cubic perovskite CsCaF3 in Pm-3m, Na on Ca's site, in the growth that favours it most by r²SCAN with HSE06 band edges (remark: further charges may be stable) → E_f(q = 0, E_F = E_VBM) 0.43 eV, E_f(q = -1, E_F = E_VBM) 2.92 eV
Ba₂Pt₆AlSi (barium platinum aluminum silicide) in #166 by DFT-r2SCAN → average QTAIM atomic volume of Ba 25.3 Å3, average QTAIM atomic volume of Pt 24.4 Å3, average QTAIM atomic volume of Al 6.4 Å3, average QTAIM atomic volume of Si 9.8 Å3
ScTe (scandium telluride) in #129, neutral Te interstitial (Teᵢ), supercell of 32 atoms by optB88-vdW → DOS within ~0.4 eV of E_F 0.714 states/eV per atom
sulvanite Cu3NbTe4 in P-43m by r²SCAN+SOC (remark: The undoped crystal's own electrons and holes change the coefficient by 10 μV/K or more up to 10¹⁸ per cm³ at 900 K, and the second set's often at heavier doping and lower temperature too. Those values hang on the gap, and on giving electrons and holes the same relaxation time. r2SCAN usually makes a gap too narrow. HSE06 gives these bands a gap of 1.41 eV) → undoped Seebeck coefficient at 600 K 315 uV/K, undoped Seebeck coefficient at 900 K 217 uV/K
La₂FeInO₆ (lanthanum iron indium oxide) in #14 by r²SCAN+U → NN Fe–O separation 2.03 Å, NN In–O separation 2.16 Å, NN La–O separation 2.39 Å
intermetallic CrRuCo₄Al₂ in #166 by SevenNet-0 (machine-learned potential) → enthalpy of formation -0.3 eV per atom
GaB₃₁N₃₂ in #215 by DFT-r2SCAN → cell volume per atom 6 Å^3/atom
Pb₂SeTe in #129, biaxially strained by +0.8% in the (001) plane by PET-OMat-S (machine-learned potential) → strain energy per atom 1.398 meV/atom, mean biaxial stress (tension positive) 0.831 GPa
CaSnTeO6 in P-31c, (10-10) surface, ending in Sn (out of SnTe) over 2 O, 2 O, Te (out of SnTe) and 2 O by DFT-r2SCAN → surface energy per unit area 1.7 J m-2
LiTi₃O₆ (lithium titanium oxide) in #8 by Meep, on r²SCAN → 248 nm extinction ratio as a wire-grid polarizer 29.9 dB, wire-grid transmittance T at λ = 248 nm 46 %
BaPb₂Sn₃Te₆ (barium lead tin telluride) in #12 by r²SCAN+rVV10 → cell volume per atom 35 Å^3/atom
HfZrO₄ (hafnium zirconium oxide) in #4, holes by r²SCAN+SOC → absolute Seebeck coefficient S(T = 900 K) at doping level N = 1e+18 cm⁻³ 831 uV/K, absolute Seebeck coefficient S(T = 900 K) at doping level N = 1e+19 cm⁻³ 633 uV/K, absolute Seebeck coefficient S(T = 900 K) at doping level N = 1e+20 cm⁻³ 436 uV/K, absolute Seebeck coefficient S(T = 900 K) at doping level N = 1e+21 cm⁻³ 246 uV/K